Calculations on NiU2O6 [P321] (at 600 K) with r²SCAN+U yield a frequency below which heat is carried (50%) of 45 cm-1 and a frequency below which heat is carried (90%) of 116 cm-1. With r²SCAN, we obtain for KCmS4 [#125] a largest spin moment within a sphere of 6.74 μB. Calculations on Ir3Ni2Y [#191] with r²SCAN yield an interband ε2 (3 eV) of 16 and an interband ε2 (5 eV) of 5.0. With r²SCAN, we obtain for the (011) surface of In5La [#71] a surface energy of 0.65 J/m². Calculations on dysprosium oxide [#164] (at the lattice parameters of Pm2O3) with DFT-LDA yield a magnetic moment of 2.00 μB per atom. With r²SCAN, we obtain for Al2BeB28 [#1] a formation energy of -0.06 eV per atom. With DFT-LDA, we obtain for the (001) surface of Hf2Sb [I4/mmm] (4.7 Å film) a work function of 3.76 eV. Calculations on NaPt2Se3 [R-3m] with r²SCAN yield a lowest optical phonon at the zone centre (negative if imaginary) of 61.94 cm⁻¹.